Calculations on interstitial He in orthorhombic zirconium titanium nitride (ZrTiN) (Pmmn, #59) with r2SCAN yield a He–host binding energy for a single guest atom of -2.39 eV, a volume change on inserting one He atom of 4.3 Å3 and a change in the cell's net magnetic moment due to a single helium interstitial of 0.00 Bohr magnetons.